K$_2$P$_2$S$_6$ [Immm] was studied in r²SCAN + SOC, where its equilibrium electron-hole pair density of the undoped crystal at 900 K equals 2.1e+15 cm^-3.
tungsten monosulfide (WS) [I4$_1$md] was studied in PBEsol, where its wavenumber of the lowest-lying optical phonon at the Brillouin zone centre (negative if imaginary) equals 44.89 cm^-1.
Holes in AgGaTe$_3$Zn [Cm] was studied in HSE06 + SOC, where its Seebeck coefficient S at T = 300 K and doping concentration 1e+18 cm⁻³ equals 396 μV/K, its Seebeck coefficient S at T = 300 K and doping concentration 1e+19 cm⁻³ equals 218 μV/K, its Seebeck coefficient S at T = 300 K and doping concentration 1e+20 cm⁻³ equals 104 μV/K and its Seebeck coefficient S at T = 300 K and doping concentration 1e+21 cm⁻³ equals 25 μV/K.
The (110) surface of La2Sb [I4/mmm] (ending in half a plane of La over LaSb) was studied in r²SCAN+rVV10, where its outward shift δz of outer La atoms with respect to mid-slab equals -0.15 Å.
BaCrO$_6$W [C2] was studied in r²SCAN + SOC, where its spin magnetization equals 0.18 T.
O$_{14}$RhSi$_2$Sr$_8$ [C2] (temp. 300 K) was studied in r2SCAN, where its heat-carrier mean free path (median) equals 3.0 nm, its median heat-carrier speed equals 2.3 km s⁻¹ and its median τ of heat-carrying phonons equals 1.6 ps.
RhRu$_5$Ta$_4$ [C2/m] was studied in r2SCAN, where its average net Bader charge per Ta atom equals 1.36 e, its average net Bader charge per Ru atom equals -0.90 e and its average net Bader charge per Rh atom equals -0.94 e.
Within HSE06, CsCl-type MnNi is found to have a N(E) within ~0.4 eV of E$_F$ of 0.142 states/eV per atom, a spin polarization near E$_F$ of 98.22 % and a highest spin moment of any atom of 4.070 Bohr magnetons.
Within r²SCAN+rVV10 with HSE06 band edges, the point defect H$_{i}$ in Ba$_3$S$_4$SnTe [Cmcm] (at the allowed chemical potentials that minimize its formation energy) is found to have a defect formation energy with E$_F$ halfway between the VBM and CBM of 1.60 eV.
Within r²SCAN+rVV10, amorphous Zn65Ga20Ge15 oxide (remark: a learned potential made the glass; this method failed its lab check; its conductivities tend to be low) is found to have a harmonic (Allen-Feldman) thermal conductivity at 600 K of 0.846 W m-1 K-1.
PrCuSe2 [P21/c] was studied in r2SCAN, where its ε$_s$ equals 19.5.
HfN$_6$Nb$_3$Ta$_2$ [P-6m2] was studied in OFR2, where its N(E) within ~0.4 eV of E$_F$ equals 0.226 states/eV per atom.
Within r²SCAN+U, CoO$_5$PuSr [C2/c] is found to have a closest Co–O contact distance of 1.94 Å, a closest Pu–O contact distance of 2.00 Å and a closest Sr–O contact distance of 2.45 Å.
Within HSE06 + SOC, Be$_2$GeP$_4$Sn [I-4] is found to have a σ/τ at zero doping and T = 900 K of 0.00041 ×10¹⁸ per Ω m s.
Al$_8$V$_5$ [Cm] was studied in r2SCAN, where its average net Bader charge per V atom equals 0.07 e and its average net Bader charge per Al atom equals -0.05 e.
Na5LiFe2(CO3)2(PO4)2 [Pm] was studied in r²SCAN+U, where its average net Bader charge per Na atom equals 0.89 e, its average net Bader charge per Li atom equals 0.91 e, its average net Bader charge per Fe atom equals 1.50 e, its average net Bader charge per C atom equals 2.35 e, its average net Bader charge per P atom equals 3.86 e and its average net Bader charge per O atom equals -1.49 e.
ferrosoferric oxide (Fe$_3$O$_4$) [Cmcm] was studied in HSE06, where its calculated direct band gap equals 1.77 eV.
CaO$_{10}$V$_4$ [Pmm2] was studied in r²SCAN+U shifted to the HSE06 gap, where its static refractive index n(0) equals 2.08, its high-frequency relative permittivity equals 4.35, its real refractive index (589 nm) equals 2.26, its double refraction at long wavelengths equals 0.131, its optical birefringence at 589 nm equals 0.130 and its direct-transition absorption onset at α = 1 × 10⁴ cm⁻¹ equals 1.70 eV.
Within r2SCAN, Co$_2$Cu$_3$ [R-3m] is found to have a net magnetic moment μ of 0.72 Bohr magnetons per atom.
Mg$_2$O$_7$Zn$_5$ [Imm2] (Imm2 site ordering, fraction of unlike pairs = 43%) was studied in r2SCAN, where its ΔE$_f$ equals -2.01 eV atom⁻¹.
Within r²SCAN+rVV10, the hexagonal WN(0001)/cubic Nb$_3$Au(110) interface, coincidence cell 3 is found to have a work per unit area to separate the interface into two free surfaces of 5.89 J/m2, a minimum interfacial distance of 2.65 Å and a contact potential across the interface of 1.15 eV.
the rhombohedral YOF(0001)/monoclinic MnPS$_3$(001) interface was studied in r²SCAN+rVV10, where its work per unit area to separate the interface into two free surfaces equals 0.257 J/m2, its minimum interfacial distance equals 2.90 Å and its interfacial dipole shift equals 0.107 eV.
Within BEEF-vdW, LaNi$_7$O$_{12}$ [Im-3] (pressure: 3 GPa) is found to have a net magnetic moment μ of 0.24 Bohr magnetons per atom.
A self-trapped hole in BaCu$_6$Ge$_2$S$_8$ [Pbcm] was studied in r2SCAN (remark: no self-trapped carrier was found), where its self-trapping energy equals 0.00 eV.
Within r²SCAN with HSE06 band edges, Dy replacing Pb in lead fluoride sulfate [C2/c] (at the defect's most favorable μ limit) is found to have a defect formation energy with E$_F$ halfway between the VBM and CBM of 0.85 eV.
EuS$_3$Zr [Pnma] was studied in r2SCAN, where its √⟨u_a²⟩ of S at 298 K equals 0.094 Å, its square root of the b-axis mean-square displacement of S at 298 K equals 0.099 Å and its u$_{rms}$,∥c(S, 298 K) equals 0.101 Å.
MnIrO6 [C2] was studied in r²SCAN+rVV10, where its calculated direct band gap equals 0.33 eV.
Within r2SCAN, CaIrMg$_2$ [Pnma] is found to have a Ca 3d partial density of states at the Fermi level per eV per Ca atom of 0.35 and an Ir 5d partial density of states at the Fermi level per eV per Ir atom of 0.35.
W on Hf's site next to interstitial H in HfZrO4 [Pc] (an ordered alloy) was studied in r2SCAN, where its complex binding energy ((W$_{Hf}$–H$_{i}$)$^{•••}$ from W$_{Hf}^{••}$ + H$_{i}^{•}$, positive = bound) equals -0.24 eV, its complex binding energy ((W$_{Hf}$–H$_{i}$)$^{••}$ from W$_{Hf}^{•}$ + H$_{i}^{•}$, positive = bound) equals -0.08 eV, its complex binding energy ((W$_{Hf}$–H$_{i}$)$^{•}$ from W$_{Hf}^{×}$ + H$_{i}^{•}$, positive = bound) equals 0.13 eV, its complex binding energy ((W$_{Hf}$–H$_{i}$)$^{×}$ from W$_{Hf}^{•}$ + H$_{i}$′, positive = bound) equals 0.88 eV, its complex binding energy ((W$_{Hf}$–H$_{i}$)′ from W$_{Hf}^{×}$ + H$_{i}$′, positive = bound) equals 0.22 eV and its complex binding energy ((W$_{Hf}$–H$_{i}$)′′ from W$_{Hf}$′ + H$_{i}$′, positive = bound) equals 0.47 eV.
Within r²SCAN+rVV10, C$_8$H$_{20}$N$_2$NiO$_6$ [P2$_1$/c] is found to have a net magnetic moment μ of 0.05 Bohr magnetons per atom.
AgAu$_6$Mg [P-6m2] was studied in r2SCAN, where its unscreened Drude ħω_p equals 7.48 eV, its lowest unscreened intraband plasma energy over electric-field directions equals 7.23 eV, its plasmonic quality factor −ε$_1$/ε$_2$ at 633 nm equals 2.7, its percentage of solar radiation absorbed by an opaque slab equals 20 %, its visible light transmission (VLT) through a 10 nm film equals 45 % and its width of the hyperbolic region equals 0.00 eV.
Within r2SCAN, the (001) facet of GePtU [Imm2] (outermost layer 2 Pt, subsurface U) is found to have a work function Φ of 4.44 eV.